DFT results

r2SCAN+rVV10 run on FrYTe2 (space group R-3m) finished: unit cell volume (hexagonal axes, Z = 3) = 477.1 Å³
r2SCAN+rVV10 run on Rb2PbSnPo4 (space group I-42m, #121) finished: conventional cell volume = 634.7 Å³, number of formula units Z = 2, volume per atom = 39.67 Å³
DFT (r2SCAN) run on Ga7As6Sb (space group R3m, #160) finished: conventional cell volume (hexagonal axes) = 991.2 Å³, number of atoms in the cell = 42
r2SCAN+D4 run on Bi2IBr (space group C2/m, #12) finished: unit-cell volume = 608.5 Å³, number of formula units Z = 4, volume per atom = 38.03 Å³
DFT (r2SCAN) run on Li2CdGeTe4 (space group I-42m) finished: conventional cell volume = 498.8 Å³, number of atoms in the cell = 16
r2SCAN+U run on Li3Cr2O5 (space group P1, #1) finished: volume of the conventional unit cell = 169.2 Å³, number of atoms in the cell = 20
DFT (r2SCAN) run on ScHf2Ru3 (space group P4/mmm) finished: unit cell volume (Z = 1) = 100.1 Å³, volume per atom = 16.68 Å³
r2SCAN+rVV10 run on Cs2SiTe3 (space group C2/m, #12) finished: volume of the conventional unit cell = 1045 Å³, number of formula units Z = 4
DFT (r2SCAN) run on TaIrCo2 (space group P4/mmm, #123) finished: unit cell volume (Z = 1) = 51.50 Å³
PBE+D3 run on Zn4SnGeSi2N8 (space group P1, #1) finished: unit cell volume = 185.6 Å³, number of formula units Z = 1
PET-OMat-S (machine-learned potential) run on Cu2CdGeSe4 (space group Fmm2) finished: cell volume (Z = 4) = 764.1 Å³
DFT-PBE run on Ge3Si (space group P3m1) finished: volume of the conventional unit cell = 91.28 Å³, number of atoms in the cell = 4, volume per atom = 22.82 Å³
DFT (r2SCAN) run on CaPt2ZnSn (space group P4/nmm, #129) finished: cell volume V (Z = 2) = 202.6 Å³
DFT-PBEsol run on CaAu3Sn3 (space group P21/m, #11) finished: unit cell volume = 320.0 Å³, number of formula units Z = 2
hybrid DFT (HSE06) run on Au3SnBiSb (space group Cmcm) finished: unit cell volume = 578.8 Å³, number of atoms in the cell = 24
DFT-PBEsol run on CdZn2SSe2 (space group Imm2, #44) finished: unit cell volume (Z = 2) = 277.5 Å³
hybrid DFT (HSE06) run on V5InBC (space group Imm2, #44) finished: volume of the unit cell = 195.5 Å³, number of formula units Z = 2
r2SCAN+rVV10 run on Pd4Ag7Au (space group P-1, #2) finished: conventional cell volume = 193.3 Å³, number of atoms in the cell = 12
GFN1-xTB (tight binding) run on ordered WS0.5Se1.5 (space group P3m1, #156) finished: conventional cell volume (12 atoms) = 219.7 Å³, volume per atom = 18.30 Å³
r2SCAN+U run on Cs3NiSiO5 (space group P21/m, #11) finished: cell volume = 442.0 Å³, number of atoms in the cell = 20
AM05 run on LiCa2AgF6 (space group R3, #146) finished: volume of the unit cell (hexagonal axes) = 428.4 Å³, number of formula units Z = 3
r2SCAN+D3(BJ)-ATM run on Hg2Zn2SeS3 (space group C2) finished: unit cell volume = 368.4 Å³, number of formula units Z = 2
hybrid DFT (HSE06) run on Hg2TaNbO6 (space group P3, #143) finished: unit cell volume (10 atoms) = 183.1 Å³, volume per atom = 18.31 Å³
r2SCAN+rVV10 run on calcium-intercalated graphite (CaC6) finished: cell volume V (hexagonal axes, 21 atoms) = 215.9 Å³